Calculated properties

Within DFT (PBEsol), TiCo2Ni (Cmmm) is found to have a cell volume V (8 atoms) of 89.39 Å³.
Within PET-OMAD-S (machine-learned potential), K2TaVO6 (Fm-3m) is found to have a cell volume V (40 atoms) of 467.1 Å³.
Within DFT (PBE), Sn3Ge (P3m1) is found to have a cell volume V of 133.4 Å³ and a number of formula units Z of 1.
Within MACE-MPA-0 (machine-learned potential), InGa4N5 (Cm) is found to have a cell volume V of 248.3 Å³ and a number of atoms in the cell of 20.